First-principles data

crystal, space group, case, method, remark, result
Hg4BeSe5, "I-4, no. 82", Hg vacancy (V_Hg), DFT-HSE06, further charges may be stable, (+2/0) CTL above the VBM 0.26 eV; (+2/0) CTL below the CBM 0.36 eV; (0/-2) CTL above the VBM 0.45 eV; (0/-2) CTL below the CBM 0.17 eV
palladium selenite (PdSeO3), "C2/m, no. 12", Li at an interstitial site (Li_i), DD-RSH-CAM, further charges may be stable, (+1/0) CTL above the VBM 2.74 eV; (+1/0) CTL below the CBM 0.99 eV
BaMgO2, Cmcm, Mg on Ba's site, r2SCAN with HSE06 band edges, -, (+1/0) CTL above the VBM 0.71 eV; (+1/0) CTL below the CBM 3.98 eV
ordered Hf0.5Zr0.5O2, "Pc, no. 7", "Zr vacancy (V_Zr), an ordered alloy", DFT-HSE06, v_Zr can rearrange into a lower defect, (-2/-4) CTL above the VBM 1.93 eV; (-2/-4) CTL below the CBM 3.65 eV
3C-silicon carbide, "F-43m, no. 216", Si-site Mo (Mo_Si), DFT-HSE06, -, (+2/+1) CTL above the VBM 0.67 eV; (+2/+1) CTL below the CBM 1.56 eV; (+1/0) CTL above the VBM 1.29 eV; (+1/0) CTL below the CBM 0.94 eV
antifluorite magnesium stannide, "Fm-3m, no. 225", H at an interstitial site (H_i), r2SCAN with HSE06 band edges, further charges may be stable, (+1/-1) CTL above the VBM 0.12 eV; (+1/-1) CTL below the CBM 0.08 eV
CuMg2GaS4, "I-42m, no. 121", Mg-site Li (Li_Mg), DFT-HSE06, further charges may be stable, (0/-1) CTL above the VBM 0.50 eV; (0/-1) CTL below the CBM 2.46 eV
Dy3CuGeSe7, "P63, no. 173", Cu vacancy (V_Cu), DFT-HSE06, further charges may be stable; 4f levels left out, (+1/-1) CTL above the VBM 0.22 eV; (+1/-1) CTL below the CBM 1.82 eV